Simulation summary

* Ta-Ru-Cu-Pt compound TaRuCuPt3 (R3m): MACE-MPA-0 (machine-learned potential) cell volume (hexagonal axes, Z = 3) 277.9 Å³
* iron gallium molybdenum oxide Fe4GaMoO8 (Cm): r2SCAN+U cell volume (28 atoms) 310.2 Å³
* ScGeTe (P4/nmm): r2SCAN cell volume (Z = 2) 133.7 Å³
* lithium beryllium silicide Li6BeSi2 (R-3m): PBE cell volume (hexagonal axes, 27 atoms) 418.8 Å³
* YMnFeO4 (Pnma): r2SCAN cell volume (Z = 4) 362.6 Å³
* Ti-Mn-Fe compound TiMn2Fe5 (I4/mmm): MACE-MPA-0 (machine-learned potential) cell volume 186.3 Å³, number of atoms in the cell 16, volume per atom 11.64 Å³
* magnesium zinc mercury telluride Mg2ZnHgTe4 (Aem2): PET-MAD-S 1.6 (machine-learned potential) cell volume (32 atoms) 1047 Å³, volume per atom 32.73 Å³
* Ba2YTaO6 (I4/m): MACE-MPA-0 (machine-learned potential) cell volume (20 atoms) 311.2 Å³